With HSE06, we obtain for Nb4Ni (space group Fmmm) a cell volume V (Z = 4) of 325.5 Å³ and a volume per atom of 16.28 Å³. Calculations on CdGaSiN₃ (space group Cc) with HSEsol yield a unit-cell volume of 274.1 Å³, a number of formula units Z of 4 and a volume per atom of 11.42 Å³. With HSE06, we obtain for La6Sc4Ga5BO24 (space group I-4c2) a cell volume V (Z = 4) of 2066 Å³. Calculations on rutile IrO₂ with PBEsol yield a unit-cell volume (Z = 2) of 63.06 Å³. With r²SCAN, we obtain for LiCu₂O₂ (space group Pnma) a unit cell volume (Z = 4) of 200.0 Å³ and a volume per atom of 10.00 Å³. With HSE12s+SOC, we obtain for Cs₂Na₂OAt₂ (space group I4/mmm) a unit-cell volume of 525.5 Å³, a number of atoms in the cell of 14 and a volume per atom of 37.54 Å³. Calculations on Cu₂(NO₃)₄·5H₂O (space group C2/c) with r2SCAN+rVV10 yield a volume of the conventional unit cell (Z = 4) of 1201 Å³. Calculations on rock-salt RbCl (space group Fm-3m) with r²SCAN yield a volume of the unit cell (8 atoms) of 289.5 Å³. Calculations on Cd₂AuAlS₄ (space group I4̄2m) with r²SCAN yield a unit cell volume of 368.5 Å³ and a number of formula units Z of 2. Calculations on InBN2 (space group P3m1) with LDA yield a unit cell volume of 40.57 Å³ and a number of formula units Z of 1. With rVV10, we obtain for AuCu₂Sn (space group F4̄3m) a cell volume V of 274.7 Å³ and a number of formula units Z of 4. With LDA, we obtain for Mg₂S₃O (space group P2₁) a unit cell volume (12 atoms) of 187.1 Å³. With r²SCAN, we obtain for Li2TcF6 (space group P-3m1) a conventional cell volume (Z = 1) of 139.2 Å³ and a volume per atom of 15.47 Å³. Calculations on Rb2MnFeF8 (space group P21/c) with PBE+U yield a cell volume of 385.4 Å³ and a number of atoms in the cell of 24. With SevenNet-l3i5 (machine-learned potential), we obtain for VTi₃C₂Si₂ (space group Pmm2) a unit cell volume (Z = 1) of 103.0 Å³ and a volume per atom of 12.88 Å³. Calculations on Si₂Sb₂TeS₅ (space group P1) with rev-vdW-DF2 yield a volume of the unit cell (10 atoms) of 249.3 Å³. With PBEsol, we obtain for BaSrCu₂Cr₂As₄ (space group C222) a cell volume V of 404.0 Å³ and a number of formula units Z of 2. Calculations on CuAsO₄ (space group I4̄) with WC yield a cell volume V of 154.6 Å³, a number of formula units Z of 2 and a volume per atom of 12.89 Å³. With r²SCAN, we obtain for SrNi₂Ge₂ (space group I4/mmm) a conventional cell volume of 178.3 Å³ and a number of atoms in the cell of 10. Calculations on Ca3Au2Zn (space group Pnma) with r²SCAN yield a unit cell volume (24 atoms) of 619.0 Å³ and a volume per atom of 25.79 Å³. With PBE, we obtain for Ce₃Ga₃Ge₂O₁₀S₃ (space group P6̄2c) a cell volume V (42 atoms) of 674.5 Å³. Calculations on NiAs-type MoN with HSE06 yield a cell volume V of 38.94 Å³ and a number of atoms in the cell of 4. With PBEsol, we obtain for TiNbW₂C₃ (space group Cm) a conventional cell volume of 159.2 Å³ and a number of formula units Z of 2. Calculations on Co₂PtPdSi₂ (space group P4mm) with HSE06 yield a cell volume V (6 atoms) of 74.25 Å³. With HSEsol, we obtain for Hf₄Mo (space group R3̄m) a conventional cell volume (hexagonal axes, Z = 3) of 304.0 Å³. With r2SCAN+D3(BJ), we obtain for LiTlBr2Cl2 (space group Cm) a cell volume (Z = 2) of 311.5 Å³ and a volume per atom of 25.96 Å³. Calculations on Nb₁₂WSn₃ (space group Pmmm) with r²SCAN yield a cell volume (16 atoms) of 294.1 Å³. With MACE-MPA-0 (machine-learned potential), we obtain for Co₂FeGa (space group Fm3̄m) a cell volume V (Z = 4) of 188.8 Å³ and a volume per atom of 11.80 Å³. With PET-OMat-S+D3(BJ) (machine-learned potential), we obtain for Bi2S2Se (space group P-3m1) a cell volume of 164.3 Å³ and a number of formula units Z of 1. Calculations on CuSn₂As₃ (space group Cc) with PBEsol yield a volume of the conventional unit cell of 606.2 Å³ and a number of atoms in the cell of 24. Calculations on CsCl-type SiRu (space group Pm3̄m) with PBEsol yield a unit cell volume (2 atoms) of 24.78 Å³ and a volume per atom of 12.39 Å³. Calculations on Mg₂CdZn₂S₅ (space group Imm2) with PBEsol yield a unit cell volume (20 atoms) of 431.1 Å³.